DFT results

According to vdW-DF-cx, vacancy-ordered double perovskite Rb2SnBr6 [Fm-3m] has a magnetic moment of 0.00 μB per formula unit. According to r2SCAN meta-GGA, AlZnTi6 [Fm-3m] has a total magnetic moment per formula unit of 0.00 μB. At the r2SCAN meta-GGA level, AlAuDy [Pnma] (remark: 4f moments left out) shows a magnetic moment per formula unit of 0.00 μB. According to GAM, Ba2UCoO6 [Fm-3m] (remark: other calculations of this phase find no net moment) has a net moment of 3.00 μB/formula unit. According to r2SCAN+U+rVV10, VCl2 [Fd-3m] has a total spin moment of 0.00 μB per formula unit. At the HSE06 hybrid DFT level, ZrTi3Pb2O4 [Amm2] (remark: another spin order may be lower) shows a total spin moment of 2.93 μB per formula unit. According to r2SCAN+U, CoMgTeO6 [P-31c] has a magnetic moment of 0.00 μB/formula unit. According to optPBE-vdW, Co4VTi3 [P4/mmm] has a magnetic moment per formula unit of 4.59 μB. At the r2SCAN meta-GGA level, LaLiO2 [P4/nmm] shows a total spin moment of 0.00 μB/formula unit. According to r2SCAN+U, CrMn7Ba16O32 [C2/m] has a total spin moment of 0.00 μB/formula unit. According to PBE+U, GdPtGe2 [Immm] has a magnetic moment of 0.02 μB per formula unit. According to r2SCAN meta-GGA, SnCo10B3 [Fm-3m] has a total spin moment of 11.38 μB per formula unit. According to r2SCAN meta-GGA, Lu2O2Te [P-3m1] has a total spin moment of 0.00 μB per formula unit. According to r2SCAN+rVV10, SrMg6Zn3 [P21/m] has a magnetic moment of 0.00 μB per formula unit. At the DFT (PBE) level, Sn2Fe4La [P42/mnm] (remark: another spin order may be lower) shows a magnetic moment of 8.79 μB per formula unit. At the r2SCAN meta-GGA level, SnNi2Er2 [P4/mbm] (remark: 4f moments left out) shows a magnetic moment of 0.00 μB/formula unit. At the HSE06+D3 level, In4CdAs4Se [R3m] shows a total magnetic moment of 0.00 μB/formula unit. According to DFT (PBEsol), EuI2 [Pnma] has a magnetic moment of 7.00 μB/formula unit. At the DFT (PBE) level, TlF [F-43m] shows a total magnetic moment of 0.00 μB per formula unit. At the r2SCAN meta-GGA level, Ga4Mn8Y [I-4m2] (remark: the magnetic order is undecided) shows a magnetic moment of 0.00 μB/formula unit. At the DFT-LDA level, Heusler InNi2Mn shows a total moment μ_tot of 4.19 μB per formula unit. According to r2SCAN meta-GGA, W7N [I4/mmm] has a total spin moment per formula unit of 0.00 μB. According to r2SCAN meta-GGA, NiZrSb [Pnma] has a net magnetic moment of 0.00 μB per formula unit. At the DFT (PBE) level, Pt2Ti6B [P-62m] shows a net magnetic moment of 0.00 μB per formula unit. According to r2SCAN+rVV10, AlSi3PSe6 [R3m] has a net magnetic moment of 0.00 μB per formula unit. At the r2SCAN+rVV10 level, Zr2N2Te [P63/mmc] shows a net moment per formula unit of 0.00 μB. According to r2SCAN+rVV10, Zn2OSe [P21] has a total magnetic moment per formula unit of 0.00 μB. At the HSEsol level, Mg7HgCd8Te8Se8 [P1] shows a total moment μ_tot of 0.00 μB per formula unit. At the HSE06 hybrid DFT level, PbO [I4/mmm] shows a total spin moment of 0.00 μB per formula unit. According to PBE+U, Ni5B3O9F [Cm] (remark: another spin order may be lower) has a net magnetic moment of 5.99 μB per formula unit. At the r2SCAN+rVV10 level, MnKS2 [C2/c] shows a total spin moment of 0.00 μB/formula unit. According to r2SCAN meta-GGA, Zn3Sc2 [Cmcm] has a total spin moment of 0.00 μB/formula unit.